First-principles data

* Rb₂SbSeCl₅ [I4mm, No. 107]: PET-MAD-S 1.6 (machine-learned potential) bulk modulus B0 14 GPa
* RaPbCl₆ [R3̄, No. 148]: PET-MAD-S 1.6 (machine-learned potential) minimum optical phonon frequency ω_min at the Γ point (imaginary modes negative) 25.29 cm⁻¹
* Cs7B12H12 [R-3m], wavelength: 555, thickness: 200: r²SCAN minimum plasma energy over polarizations 1.18 eV, middle principal plasma frequency normalised by the highest 1, spectral width of the transparent region above the lowest plasmon frequency 0.00 eV, reflectance at 555 nm 6 %, localized surface plasmon resonance quality factor −ε1/ε2 at 555 nm 0.00, CIELAB lightness 32
* Pd₆Sn₂P [P6̄2m, No. 189]: r²SCAN minimum palladium–phosphorus bond distance d_min 2.42 angstrom, minimum palladium–tin bond distance d_min 2.69 angstrom
* MgHf₂Rh₂ [P4/mbm, No. 127]: r²SCAN free-carrier plasma energy without interband screening 3.90 eV, lowest bare plasma energy over all polarisations 3.28 eV, lowest bulk plasmon energy 12.98 eV, solar absorptance of an opaque sample 45 %, visible light transmission (VLT) through a 10 nm film 29 %, hyperbolic window width 0.00 eV
* MnHgS₂ [Pmc2₁, No. 26]: r²SCAN+rVV10 (remark: not the ground state) E_f -0.7 eV per atom
* Ag₃Te₂S [Cmcm, No. 63]: r²SCAN+rVV10 ⟨q_Bader⟩(Ag) 0.26 e, ⟨q_Bader⟩(Te) -0.04 e, ⟨q_Bader⟩(S) -0.71 e
* ScAgCu2F8 [I-4], +3.6% biaxial strain in the (001) plane: PBE0 calculated bandgap energy 4.0 eV
* Cu₄Cl₂IBr [I4̄, No. 82]: HSE calculated minimum direct band gap 2.340 eV, hole effective mass (harmonic mean over directions) 0.823 m_e
* In₂Al₄P₃As₃ [P3m1, No. 156], (0001) plane strained biaxially by +2%: GGA-PBEsol minimum optical phonon frequency ω_min at the Γ point (imaginary modes negative) 36.04 cm⁻¹
* K₂NaScO₃ [Cmme, No. 67]: r²SCAN shifted to the HSE06 gap a-axis refractive index at 589 nm 1.69, refractive index at 589 nm for light polarized along b 1.73, c-axis refractive index at 589 nm 1.68
* Cs₂SiP₂ [Ibam, No. 72]: r²SCAN + spin-orbit coupling undoped electrical conductivity over relaxation time along the a axis at 900 K 0.00027 ×10¹⁸ per Ω m s, b-axis electrical conductivity per relaxation time σ/τ of the undoped material at 900 K 0.00029 ×10¹⁸ per Ω m s, intrinsic electrical conductivity in the c direction divided by the relaxation time at 900 K 0.00093 ×10¹⁸ per Ω m s
* a-La₂₂Ti₉.₂Zr₃.₇Ta₁.₈O₆₃.₃: r²SCAN+rVV10 (remark: a learned potential made the glass) average Born dynamical charge of lanthanum 4.22 e, average Born dynamical charge of oxygen -2.54 e, average Born dynamical charge of tantalum 5.79 e, average Born dynamical charge of titanium 4.24 e, average Born dynamical charge of zirconium 4.99 e
* MgZrIrIn [F4̄3m, No. 216]: SCAN+rVV10 (remark: doubtful: it includes the strain energy of another functional's geometry) E_f -0.6 eV per atom
* Sc2Ge2O7 [Fd-3m], holes: r²SCAN + spin-orbit coupling maximum S²σ/τ at 300 K 38 ×10¹⁰ W/(m K² s), maximum S²σ/τ at 600 K 56 ×10¹⁰ W/(m K² s), maximum S²σ/τ at 900 K 60 ×10¹⁰ W/(m K² s)
* ScCrV₂O₆ [P1, No. 1]: r²SCAN+U calculated bandgap energy 1.4 eV